Simulation summary

We ran DFT-r2SCAN on ZnNi2Zr in No. 194 and found that its distance between the nearest nickel and zinc atoms is 2.44 Å and its distance between the nearest zirconium and nickel atoms is 2.68 Å.
When IrAgRbF6 in No. 5 is calculated with DFT-r2SCAN, the distance between the nearest iridium and fluorine atoms is 1.93 Å, the distance between the nearest silver and fluorine atoms is 2.40 Å and the distance between the nearest rubidium and fluorine atoms is 2.78 Å.
When U2SrBa3O9 in No. 5 is calculated with r2SCAN+U, the distance between the nearest uranium and oxygen atoms is 2.08 Å, the distance between the nearest strontium and oxygen atoms is 2.45 Å and the distance between the nearest barium and oxygen atoms is 2.66 Å.
We ran DFT-r2SCAN on Al2Zn9Y3 in No. 71 and found that its first-neighbor distance r(Zn–Zn) is 2.51 Å, its distance between the nearest zinc and aluminum atoms is 2.55 Å and its distance between the nearest yttrium and zinc atoms is 3.01 Å.
We ran DFT-r2SCAN on Sr2BiPtO6 in C2/m and found that its distance between the nearest platinum and oxygen atoms is 1.94 Å, its distance between the nearest bismuth and oxygen atoms is 2.05 Å and its distance between the nearest strontium and oxygen atoms is 2.44 Å.
We ran DFT-r2SCAN on CoNiCu in P4/nmm and found that its distance between the nearest cobalt and nickel atoms is 2.44 Å and its first-neighbor distance r(Cu–Cu) is 2.50 Å.
When MoTa3 in No. 71 is calculated with DFT-r2SCAN, the distance between the nearest tantalum and molybdenum atoms is 2.74 Å.
We ran r2SCAN+rVV10 on NH4AgWS4 in I-4 and found that its distance between the nearest nitrogen and hydrogen atoms is 1.03 Å, its distance between the nearest tungsten and sulfur atoms is 2.21 Å and its distance between the nearest silver and sulfur atoms is 2.53 Å.